Computed values

Q: What does r2SCAN+rVV10 give for TlCuRh2Se4 in R3m?
A: The volume of the conventional unit cell (hexagonal axes, 24 atoms) is 494.9 Å³ and the volume per atom is 20.62 Å³.

Q: What does HSE06 hybrid DFT give for FeB in P-6m2?
A: The volume of the conventional unit cell is 15.64 Å³ and the number of formula units Z is 1.

Task: estimate the MACE-MPA-0 (machine-learned potential) result for NaCuHgI4 in P222.
Answer: volume of the conventional unit cell 290.3 Å³ and number of formula units Z 1

Q: What does MACE-MPA-0 (machine-learned potential) give for Ti4Co in I4/m?
A: The volume of the conventional unit cell is 152.7 Å³ and the number of atoms in the cell is 10.

Task: estimate the r2SCAN+U result for La2Cu2O5 in Pmmn.
Answer: volume of the conventional unit cell (18 atoms) 292.0 Å³

Task: estimate the r2SCAN meta-GGA result for Al4GaAsSb4 in Cm.
Answer: volume of the conventional unit cell 561.3 Å³, number of atoms in the cell 20 and volume per atom 28.06 Å³

Task: estimate the r2SCAN+U result for Cu2PdF8 in P2_1/c.
Answer: volume of the conventional unit cell 272.8 Å³ and number of atoms in the cell 22

Q: What does r2SCAN0 give for Rb2LiAlF6 in P-3m1?
A: The volume of the conventional unit cell (10 atoms) is 143.6 Å³ and the volume per atom is 14.36 Å³.

Task: estimate the PET-MAD-S 1.6+D3(BJ) (machine-learned potential) result for NaLi2TlI4 in Cmmm.
Answer: volume of the conventional unit cell (Z = 2) 520.4 Å³

Q: What does MACE-MPA-0 (machine-learned potential) give for Ti6MoCu in Pmmm?
A: The volume of the conventional unit cell is 128.7 Å³ and the number of formula units Z is 1.

Task: estimate the DFT (PBEsol) result for TlMgSbBr6 in P312.
Answer: volume of the conventional unit cell 305.2 Å³ and number of atoms in the cell 9

Q: What does WC give for 3R-CuInO2?
A: The volume of the conventional unit cell (hexagonal axes, 12 atoms) is 164.0 Å³ and the volume per atom is 13.66 Å³.

Q: What does r2SCAN+rVV10 give for Al2PAs in P-4m2?
A: The volume of the conventional unit cell is 172.1 Å³ and the number of formula units Z is 2.

Task: estimate the SevenNet-l3i5 (machine-learned potential) result for ScInSi2O7 in C2.
Answer: volume of the conventional unit cell (Z = 2) 267.1 Å³ and volume per atom 12.14 Å³

Q: What does DFT (PBEsol) give for TiNbGe2 in R-3m?
A: The volume of the conventional unit cell (hexagonal axes, 12 atoms) is 205.9 Å³.

Q: What does DFT (PBEsol) give for NiCu2Al in F-43m?
A: The volume of the conventional unit cell is 185.7 Å³ and the number of formula units Z is 4.

Q: What does r2SCAN meta-GGA give for CaCu2Si8O20 in P-42_1c?
A: The volume of the conventional unit cell is 790.5 Å³, the number of formula units Z is 2 and the volume per atom is 12.75 Å³.

Q: What does r2SCAN meta-GGA give for Li3Lu(BO3)2 in P-3?
A: The volume of the conventional unit cell is 119.9 Å³, the number of formula units Z is 1 and the volume per atom is 9.990 Å³.

Task: estimate the DFT (PBE) result for NaPbI3 in Pm-3m.
Answer: volume of the conventional unit cell (Z = 1) 257.2 Å³

Q: What does r2SCAN meta-GGA give for NaNb3B8 in P6/mmm?
A: The volume of the conventional unit cell (12 atoms) is 111.7 Å³ and the volume per atom is 9.310 Å³.

Q: What does DFT (PBE) give for Cd2SSe in R-3m?
A: The volume of the conventional unit cell (hexagonal axes) is 270.7 Å³ and the number of formula units Z is 3.

Q: What does PET-OMat-S (machine-learned potential) give for Mg3Al2Se6 in R3?
A: The volume of the conventional unit cell (hexagonal axes, 33 atoms) is 893.9 Å³.

Q: What does r2SCAN meta-GGA give for NbOF in P2/m?
A: The volume of the conventional unit cell is 554.4 Å³, the number of atoms in the cell is 36 and the volume per atom is 15.40 Å³.

Task: estimate the r2SCAN meta-GGA result for CuHg2InS4 in Cm.
Answer: volume of the conventional unit cell 377.1 Å³ and number of atoms in the cell 16

Q: What does r2SCAN meta-GGA give for pyrite-type RuTe2?
A: The volume of the conventional unit cell (Z = 4) is 267.2 Å³.

Q: What does PET-MAD-S 1.6 (machine-learned potential) give for fluorite TiO2?
A: The volume of the conventional unit cell is 110.5 Å³ and the number of formula units Z is 4.

Task: estimate the r2SCAN+D3(BJ) result for Al2GaTe3 in C2/m.
Answer: volume of the conventional unit cell (24 atoms) 747.1 Å³

Q: What does DFT (PBEsol) give for LiIr in P-6m2?
A: The volume of the conventional unit cell (2 atoms) is 26.29 Å³ and the volume per atom is 13.14 Å³.

Q: What does SevenNet-l3i5 (machine-learned potential) give for Mg2ScPO2 in I4/mmm?
A: The volume of the conventional unit cell (Z = 2) is 164.4 Å³ and the volume per atom is 13.70 Å³.

Q: What does BEEF-vdW give for Mo2Ag2CuAl3 in P4mm?
A: The volume of the conventional unit cell is 125.6 Å³ and the number of formula units Z is 1.

Task: estimate the r2SCANh result for CrRhO3 in R-3.
Answer: volume of the conventional unit cell (hexagonal axes) 301.8 Å³ and number of atoms in the cell 30

Q: What does PET-OMat-S (machine-learned potential) give for SnGe in F-43m?
A: The volume of the conventional unit cell is 240.0 Å³ and the number of atoms in the cell is 8.